Crystal; Symmetry; Method; Remark; net magnetic moment [μB per formula unit]
Y₁₂Ni₆In; Im3̄; DFT (r2SCAN); -; 1.92
Pd₅Pt₃As₁₆; R3̄; r2SCAN+rVV10; -; 0.00
MnFe₃PtNi₃; Cm; hybrid DFT (HSE06); not the ground state; 16.08
Cs2UBr6; Fm-3m; PBEsol+SOC; -; 1.60
AgCuFe₂Te₄; I4̄2m; DFT (r2SCAN); -; 0.00
W2Br3Cl3; Pmma; r2SCAN+U+rVV10; -; 0.00
CsRbC₂O₄; Pnma; r2SCAN+rVV10; -; 0.00
Sc₃N; P3̄m1; DFT (r2SCAN); the magnetic order is undecided; 0.65
K₂PtTe₂; Immm; hybrid DFT (HSE06); -; 0.00
AgBi2GaO5; Pc; r2SCAN+rVV10; -; 0.00
RhRu₂Sb₃S₃; Pc; DFT (PBE); -; 0.00
MnPt₄; I4/m; DFT (r2SCAN); -; 0.00